DFT results

[r²SCAN] La5RhS4 (I4/m): ΔEf = -2.07 eV atom⁻¹
[HSE] tetragonal ordered Cd0.25Hg0.25Zn0.5S (I-4, no. 82): ΔEf = -0.74 eV atom⁻¹
[GGA-PBEsol] Mg4HgTe5 (R3m): ΔEf = -0.69 eV atom⁻¹
[vdW-DF3-opt2] hexagonal CsRbNaP (P63mc, no. 186): ΔEf = -0.29 eV atom⁻¹
[SevenNet-0 (machine-learned potential)] hexagonal SrAg3Si2 (P6/mmm, no. 191): ΔEf = -0.11 eV atom⁻¹
[r²SCAN] Mg4Zn3Sn (P4/mmm): ΔEf = -0.06 eV atom⁻¹
[r²SCAN] monoclinic La3MnGa3 (C2/m, no. 12): ΔEf = -0.58 eV atom⁻¹
[r²SCAN+U+rVV10] triclinic FeAuCl5 (P-1, no. 2): ΔEf = -0.67 eV atom⁻¹